Calculated properties

Rh epilayer grown at 30 monolayers/s on a (100)-oriented Rh substrate at 750 K
functional: PBE hop and exchange barriers with kinetic Monte Carlo
fraction exchanged into the seed: 0.0 %